Calculated properties

| formula | space group | theory | net moment [μB/formula unit] |
|---|---|---|---|
| Ca2NiO4 (calcium nickel oxide) | Pbam | r²SCAN+U | 0.00 |
| Ba4Hf3O10 (barium hafnium oxide) | I4/mmm | r²SCAN | 0.00 |